## triclinic BeCu2SiTeSe3 in P1, triclinic, P1 order with 50% unlike pairs
PET-OMat-S (machine-learned potential) results
relative energy vs. the P1 ordering with 67% heteroatomic pairs: 98.03 meV/atom